Computed values

r2SCAN meta-GGA run on Pt₄Mg₃Ge₄ (Immm, #71) finished: volume = 17.3 Å³/atom
HSE06 hybrid DFT run on BaPdAgGa (R3m) finished: mean density of states in a window of roughly ±0.2 eV centred on EF = 0.512 states/eV per atom, ⟨vF⟩ = 6.199 10⁵ m/s, modulus of rigidity (Hill average) = 17.73 GPa, E_Hill = 47.41 GPa, elastic constant C11 = 89.46 GPa, elastic constant C12 = 47.42 GPa
r2SCAN meta-GGA run on Pd₂PuLi₂P₂ (R3̄m, #166) finished: Pu-site μ_spin magnitude (incl. SOC) = 4.52 μB, total spin magnetization with SOC = 4.61 μB per formula unit
M06-2X run on RbClF (I4/mmm) finished: calculated Eg (direct) = 7.967 eV